{"formula": "Ba2TiSnO6", "sg": "Pmm2", "xc": "GGA-PBEsol", "cell volume (Z = 1) [Å³]": 135.1}
{"formula": "SrPt₂As₂", "sg": "P2₁/c", "xc": "PET-OMAD-S (machine-learned potential)", "cell volume [Å³]": 392.4, "number of formula units Z": 4}
{"formula": "X2-Y2SiO5", "sg": "C2/c", "xc": "DFT-LDA", "cell volume [Å³]": 817.9, "number of formula units Z": 8}
{"formula": "Nd₂Fe₃CoSi₄", "sg": "P4/nmm", "xc": "r2SCAN meta-GGA", "cell volume (Z = 2) [Å³]": 323.6}